Simulation summary

We ran r²SCAN on La2RuSi3 in Fmmm and found that its E_hull is 86 meV per atom, its atomization energy per atom is 5.47 eV per atom, its total DOS at the Fermi energy is 0.71 per eV per atom, its bare linear specific-heat coefficient γb is 10.08 mJ/(mol K²) and its density is 5.88 g/cm³.
We ran r²SCAN on LaMg4Ir2 in P42/mnm and found that its E_hull is 43 meV per atom, its atomization energy per atom is 4.01 eV per atom, its total DOS at the Fermi energy is 0.33 per eV per atom, its bare linear specific-heat coefficient γb is 5.39 mJ/(mol K²), its density is 7.23 g/cm³ and its formation energy with SOC is -0.419 eV per atom.
When NbCoNiAl in F-43m is calculated with r²SCAN, the E_hull is 52 meV per atom, the atomization energy per atom is 5.26 eV per atom, the total DOS at the Fermi energy is 0.48 per eV per atom, the bare linear specific-heat coefficient γb is 4.52 mJ/(mol K²) and the density is 7.45 g/cm³.
We ran r²SCAN on Y2Rh2ZnAl in Ibam and found that its E_hull is 70 meV per atom, its atomization energy per atom is 4.82 eV per atom, its total DOS at the Fermi energy is 0.60 per eV per atom, its bare linear specific-heat coefficient γb is 8.46 mJ/(mol K²) and its density is 6.84 g/cm³.
We ran r²SCAN on SrMg6Cu6 in Immm and found that its E_hull is 74 meV per atom, its atomization energy per atom is 2.77 eV per atom, its total DOS at the Fermi energy is 0.42 per eV per atom, its bare linear specific-heat coefficient γb is 13.0 mJ/(mol K²) and its density is 4.56 g/cm³.
We ran r²SCAN on CaLa2Pt4Ge3 in P-4m2 and found that its E_hull is 113 meV per atom, its atomization energy per atom is 5.43 eV per atom, its total DOS at the Fermi energy is 0.54 per eV per atom, its bare linear specific-heat coefficient γb is 12.6 mJ/(mol K²), its density is 10.53 g/cm³ and its formation energy with SOC is -0.972 eV per atom.
When IrMoO6 in P21/c is calculated with r²SCAN, the E_hull is 123 meV per atom, the atomization energy per atom is 5.00 eV per atom, the total DOS at the Fermi energy is 0.15 per eV per atom, the bare linear specific-heat coefficient γb is 2.88 mJ/(mol K²), the density is 6.27 g/cm³ and the formation energy with SOC is -1.284 eV per atom.
We ran r²SCAN on Ca2CoPt3Ge4 in P-4m2 and found that its E_hull is 13 meV per atom, its atomization energy per atom is 4.87 eV per atom, its total DOS at the Fermi energy is 0.41 per eV per atom, its bare linear specific-heat coefficient γb is 9.6 mJ/(mol K²), its density is 9.24 g/cm³ and its formation energy with SOC is -0.714 eV per atom.